{"compound": "Pb2CdUO8", "space_group": "Pmmm", "system": "(1 0 0) face", "method": "r2SCAN", "remark": "may be polar", "surface energy [J/m2]": 0.61}
{"compound": "LaCuTeS", "space_group": "P21/c", "system": "(0 1 0) face, terminated by La over Te", "method": "r2SCAN", "surface energy [J/m2]": 0.83}
{"compound": "BaZnO2", "space_group": "Pna21", "system": "(1 0 0) face, 6.3 Å film", "method": "PBEsol", "surface energy [J/m2]": 0.49}
{"compound": "CsAlSe2", "space_group": "C2/c", "system": "(100) surface, 10.6 Å film", "method": "LDA", "remark": "doubtful: it includes the strain energy of another functional's geometry", "surface energy [J/m2]": 0.22}